Compound	Space group	Case	Theory	Remark	Result
SrCa5O6	C2/m	self-trapped electron	DFT-r2SCAN	no self-trapped carrier was found	trapping energy 0.00 eV
C26H20N2S6	P-1	-	r2SCAN+rVV10 shifted to the HSE06 gap	-	refractive index at long wavelengths 2.29; electronic permittivity 5.23; birefringence at long wavelengths 0.928; birefringence at 589 nm 0.938; onset of direct absorption at 1 per μm 1.29 eV
Sc$_2$PtGa$_3$	P3m1, No. 156	-	DFT-r2SCAN	-	elastic constant (C11) 181 GPa; elastic constant (C12) 98.9 GPa; elastic constant (C13) 74.0 GPa; elastic constant (C33) 96.4 GPa; elastic constant (C44) 62.6 GPa; elastic constant (C14) -2.6 GPa
NiPt$_2$	Cmmm, No. 65	-	AM05	-	magnetic moment 0.39 μB/atom
Sc$_2$RuAl$_4$Ge$_2$	I4/mmm, No. 139	-	DFT-r2SCAN	-	electrons per atom (filled shells, Sc 3d) 1.9; band centre from the Fermi level (filled shells, Sc 3d) -2.13 eV; electrons per atom (filled shells, Ru 4d) 7.8; band centre from the Fermi level (filled shells, Ru 4d) -2.87 eV; electrons per atom (filled shells, Al 3p) 2.0; band centre from the Fermi level (filled shells, Al 3p) -4.09 eV
SiTeS	P2$_1$/c, No. 14	-	r2SCAN+D4	-	shear modulus 11 GPa; Young's modulus 26 GPa
CdO2	Pa-3	on the lattice of ZnO2	DFT-HSE06	-	lowest optical phonon at the zone centre (negative if imaginary) -57.34 cm⁻¹
CaLa$_3$N$_4$	Pm-3m, No. 221	-	DFT-r2SCAN	-	absorption of a small sphere in water (400 to 700 nm) 12 μm²/μm³; absorption of a small sphere in water (700 to 1350 nm) 18 μm²/μm³